DFT results

Y3Co2Ni(110) slab (No. 123), film 7.0 angstroms in thickness by r2SCAN+rVV10 → surface energy 1.63 J/m²
SrZn2(AsO4)2 (No. 14), As monovacancy, 4e (0.45, 0.7, 0.06) by r2SCAN with HSE06 band edges → transition level above valence band (-3/-5) 4.82 eV, transition level below conduction band (-3/-5) 0.25 eV
B1 MgO, complex formed by the H interstitial and an O monovacancy by r2SCAN → metastable transition level above valence band (+3/+2) 1.37 eV
Y2TeSe (R3m), neutral Te-on-Se antisite, 28-atom cell by PBEsol (remark: doubtful: the average over energy may be far from the value at the Fermi level itself, and can even change the other way) → density of states within about 0.4 eV of the Fermi level 0.345 states/eV per atom
NiCl2·6H2O (C2/m) by r2SCAN+U+rVV10 → electrons per atom (filled shells, Ni 3d) 8.2, band centre from the valence band top (filled shells, Ni 3d) -2.10 eV, electrons per atom (filled shells, O 2p) 5.0, band centre from the valence band top (filled shells, O 2p) -4.18 eV, electrons per atom (filled shells, H 1s) 0.4, band centre from the valence band top (filled shells, H 1s) -6.96 eV
Sc2BC2 (No. 139) by PBEsol (remark: without LO-TO splitting) → top optical phonon 1322 cm⁻¹
K3PaU3S8 (R-3m) by r2SCAN+rVV10 → nearest neighbours (Pa–S) 2.75 Å, nearest neighbours (U–S) 2.82 Å, nearest neighbours (K–S) 3.18 Å
Ag3TaS4 (No. 215), holes by HSE06 + spin-orbit coupling → Seebeck coefficient at 900 K (doping 1e+18 per cm³) 738 μV/K, Seebeck coefficient at 900 K (doping 1e+19 per cm³) 540 μV/K, Seebeck coefficient at 900 K (doping 1e+20 per cm³) 344 μV/K, Seebeck coefficient at 900 K (doping 1e+21 per cm³) 156 μV/K
trigonal Ag2BaS2(0001) covered by cubic VH2(111) by r2SCAN+rVV10 → shortest distance across 1.93 Å, interface dipole -0.24 eV
Ag2HgGaF6 (No. 12) by MGGAC → density of states within about 0.2 eV of the Fermi level 0.220 states/eV per atom
TaHfSi (No. 69) by HISS → density of states within about 0.2 eV of the Fermi level 0.430 states/eV per atom
NaBa3PaO6 (No. 167), absolute temperature 300 K by r2SCAN → cubic forces at classical thermal displacements percent of harmonic 17, four phonon percent of heat carrying phonons scattering 10, tunnelling percent of conductivity 17